DFT results

| compound | space group | method | remark | magnetic moment [μB per formula unit] |
|---|---|---|---|---|
| orthorhombic Fe2CoPtB2 | Fmm2 | LDA | doubtful; another spin order may be lower | 4.24 |
| PaPt2Sn2 | P21/m | r²SCAN | - | 0.00 |